Computed values

Formula, Symmetry, Functional, M_tot (noncollinear) [μB per formula unit]
antiperovskite Mn3HgN, Pm-3m, "r2SCAN, by a search for non-collinear orders", 3.75